trigonal Ba₂CaSe₃ (P3̄m1) | r2SCAN | lowest optical-branch frequency at the BZ center (negative for an imaginary mode): 63.01 1/cm | coefficient of linear expansion at 300 K averaged over the three principal axes: 13.93 ppm/°C | basal-plane linear expansion coefficient α⊥ at 300 K: 14.15 ppm/°C | CTE ∥ c at 300 K: 13.51 ppm/°C | thermodynamic Grüneisen parameter γth at 300 K: 1.445 | Cp at 300 K: 148.44 J/(mol K)
tetragonal K₂HgSnTe₄ (I4̄2m) | PBEsol | lowest optical-branch frequency at the BZ center (negative for an imaginary mode): 26.96 1/cm | coefficient of linear expansion at 300 K averaged over the three principal axes: 28.61 ppm/°C | basal-plane linear expansion coefficient α⊥ at 300 K: 31.58 ppm/°C | CTE ∥ c at 300 K: 22.66 ppm/°C | thermodynamic Grüneisen parameter γth at 300 K: 1.325 | Cp at 300 K: 202.40 J/(mol K)